KBPO4F (space group Cc)
functional: r²SCAN
unit cell volume (Z = 4): 411.5 Å³
volume per atom: 12.86 Å³